Compound	Space group	Theory	Cell volume (Z = 2) [Å³]
Y₂MgF₈	C2/m	DFT (r2SCAN)	283.9